Simulation summary

| formula | space group | case | method | remark | result |
|---|---|---|---|---|---|
| C8H24Ge2InP | P-1 | - | r2SCAN+rVV10 | - | calculated direct band gap 4.11 eV |
| BiSb deposited on HfO2 | - | - | r2SCAN with HSE06 band edges | a learned potential made the glass; doubtful | EF − Ev at the interface 3.384 eV |
| MgSbF6 | R-3 | - | r2SCAN meta-GGA | - | calculated direct band gap 0.76 eV; calculated E_gap with SO coupling 0.36 eV |
| La2AgCuO2Te2 | P-4m2 | - | r2SCAN meta-GGA | - | mean Bader atomic volume of silver 20.0 Å^3; mean Bader atomic volume of lanthanum 20.2 Å^3; mean Bader atomic volume of copper 15.4 Å^3; mean Bader atomic volume of oxygen 13.7 Å^3; mean Bader atomic volume of tellurium 34.3 Å^3 |
| Y6Ag16Al7 | Fm-3m | - | r2SCAN meta-GGA | - | ε′(633 nm) -9.6; imaginary dielectric function ε2(633 nm) 12 |
| Ag6Mo10O33 | P-1 | - | r2SCAN meta-GGA | - | hydrostatic pressure coefficient of the energy gap -66.9 meV/GPa; calculated band gap volume deformation potential 3.92 eV; calculated direct band gap deformation potential ∂Eg,dir/∂ln V 3.15 eV; bulk modulus 58.6 GPa |
| AcCmN2 | R-3m | - | r2SCAN meta-GGA | - | plasma frequency ωp 0.83 eV; √⟨v_F²⟩ 3.34 ×10⁵ m/s; resistivity–mean free path product (ρλ) 264 ×10⁻¹⁶ Ω m²; ωp,min 0.75 eV; maximum Drude plasma frequency 0.87 eV; ρλ product along the best axis 242 ×10⁻¹⁶ Ω m² |
| MnFe6Co | R-3m | - | r2SCAN meta-GGA | - | main component Vzz of the EFG tensor at Mn -0.61 ×10²¹ V/m²; Mn-site field-gradient asymmetry parameter 0.00; magnitude of CQ(Mn) 4.89 MHz; highest-frequency Mn NQR line 1.47 MHz; main component Vzz of the EFG tensor at Co -0.15 ×10²¹ V/m²; Co-site field-gradient asymmetry parameter 0.00 |
| In5P4As | I-4m2 | - | DFT (PBEsol) | - | S-wave velocity of the polycrystalline material 2.506 km s⁻¹; ΘD (elastic) 281.1 K |
| albite NaAlSi3O8 | - | at T = 300 K | r2SCAN meta-GGA | - | cubic anharmonic force as a percentage of the harmonic force at classical thermal displacements 13; percent of heat-carrying phonon scattering due to four-phonon processes 21; coherence contribution to lattice thermal conductivity in percent 33 |
| ZnSb2 | I4122 | - | HSE06 hybrid DFT | doubtful | calculated Eg^dir 1.072 eV |
| GaSe2 | P1 | - | r2SCAN and r2SCAN+rVV10 | - | optical permittivity ε_opt 8.57; ionic dielectric constant 3.92; real part of the refractive index 2.93; Δn 0.945; sub-gap reflectivity R 0.241; electronic polarisability 12.7 Å³ per formula unit |